{"formula": "tetragonal Pt₄PdNi₅", "sg": "P4/mmm", "xc": "r2SCAN meta-GGA", "calculated E_gap with SO coupling [eV]": 0.00}
{"formula": "tetragonal Pt₃PdLa₂Sb₄", "sg": "P-4m2", "xc": "r2SCAN meta-GGA", "calculated E_gap with SO coupling [eV]": 0.00}
{"formula": "monoclinic Pt₅Rh₂", "sg": "C2/m", "xc": "r2SCAN meta-GGA", "calculated E_gap with SO coupling [eV]": 0.00}
{"formula": "CePa3O8", "sg": "R-3m", "xc": "r2SCAN meta-GGA", "calculated E_gap with SO coupling [eV]": 0.00}
{"formula": "Li2PaPuSe4", "sg": "P2/m", "xc": "r2SCAN meta-GGA", "calculated E_gap with SO coupling [eV]": 0.00}
{"formula": "orthorhombic InAuCa", "sg": "Pnma", "xc": "r2SCAN meta-GGA", "calculated E_gap with SO coupling [eV]": 0.00}